{"formula": "PbZrO3", "sg": "Pbam", "case": "Mn on Zr's site", "xc": "the study of a defect (r2SCAN, along one configuration coordinate)", "FWHM of the defect emission band at 300 K [eV]": 0.75, "Huang-Rhys factor of the defect": 18.9}
{"formula": "Zn2GaPN4", "sg": "I-4", "case": "Mn on Ga's site", "xc": "the study of a defect (r2SCAN, along one configuration coordinate)", "FWHM of the defect emission band at 300 K [eV]": 0.51, "Huang-Rhys factor of the defect": 7.3}
{"formula": "ordered ZnTe0.8Se0.2", "sg": "P3m1", "case": "In atom occupying a Zn lattice site", "xc": "the study of a defect (r2SCAN+rVV10, along one configuration coordinate)", "FWHM of the defect emission band at 300 K [eV]": 0.32, "Huang-Rhys factor of the defect": 16.2}
{"formula": "Ag2HgSiTe4", "sg": "I-42m", "case": "Ni on Ag's site", "xc": "the study of a defect (r2SCAN+rVV10, along one configuration coordinate)", "FWHM of the defect emission band at 300 K [eV]": 0.19, "Huang-Rhys factor of the defect": 6.4}
{"formula": "AgGaTeS", "sg": "Cc", "case": "Ni atom occupying a Ga lattice site", "xc": "the study of a defect (r2SCAN+rVV10, along one configuration coordinate)", "FWHM of the defect emission band at 300 K [eV]": 0.22, "Huang-Rhys factor of the defect": 6.5}